compound & symmetry & case & functional & remark & result \\
\hline
MgInGaS4 & I-4 & - & r2SCAN & - & energy above hull (E$_{hull}$) 28 meV per atom; cohesive energy E$_{c}$ 3.72 eV/atom; density 3.39 g/cm³ \\
As2O5 & P212121 & - & GW (G0W0@r2SCAN) & - & calculated minimum vertical gap between the valence and conduction bands 4.71 eV; renormalisation factor Z at the valence-band maximum 0.78; renormalisation factor Z at the conduction-band minimum 0.82; calculated SOC-corrected band gap 4.71 eV; calculated direct gap E$_{g}$,dir with spin-orbit coupling included 4.71 eV \\
tetragonal Zn$_{2}$TeSe & I-42d & $\mathrm{V_{Zn}}$ center & r2SCAN+rVV10 with HSE06 band edges & further charges may be stable & number of singly occupied orbitals in the -1 charge state 1; number of singly occupied orbitals in the -2 charge state 0.00 \\
Mg3Hf2TiIr3Al3 & Imm2 & - & r2SCAN & - & lowest zone-center optical phonon frequency (negative if imaginary) 84.16 cm^-1; one-third of the trace of the high-frequency dielectric tensor 17.28; directionally averaged long-wavelength refractive index 4.157 \\
LaVSi3 & P63/mmc & - & r2SCAN & metallic, and in good metals electrons carry most of the heat & B/G 1.20; compressional wave velocity 6.43 km s⁻¹; transverse wave speed c$_{T}$ 4.04 km s⁻¹; v$_{m}$ 4.45 km s⁻¹; θ$_{D}$ 503 K; amorphous limit of the lattice thermal conductivity 1.2 W m⁻¹ K⁻¹ \\
tetragonal Li$_{2}$MgSnSe$_{4}$ & I-4 & - & PET-OMAD-S (machine-learned potential) & without LO-TO splitting & ω$_{max}$(Γ) 349 cm^-1 \\
tetragonal AgZn$_{2}$AlSe$_{4}$ & I-42m & - & r2SCAN & - & high-frequency dielectric constant 6.34; ionic dielectric constant 2.85; real part of the refractive index 2.52; birefringence 0.021; sub-gap reflectivity R 0.186; electronic polarisability 28.9 Å³ per formula unit \\
tetragonal KReF$_{8}$ & P4/nmm & - & r2SCAN & - & volume per atom 13.3 Å3/atom \\
orthorhombic V$_{6}$AlSb & Amm2 & - & r2SCAN & - & asymptotic Curie temperature -132 K \\
monoclinic HgZn$_{2}$Se$_{3}$ & Cc & $\mathrm{Ag_{Hg}}$ center & r2SCAN+rVV10, against HSE06's band edges & - & acceptor ionization energy 0.10 eV; deepest defect energy level (above the VBM or below the CBM, whichever is closer) 0.10 eV \\
CaMgS2 & Cmcm & - & r2SCAN & - & hole effective mass along the c axis 0.45 m₀; hole effective mass along the a axis 0.99 m₀; b-axis hole mass m$_{h}$,b 1.4 m₀ \\
hexagonal Y$_{2}$Ir$_{9}$B$_{6}$ & P6/mmm & - & r2SCAN & - & enthalpy of formation -0.66 eV/atom \\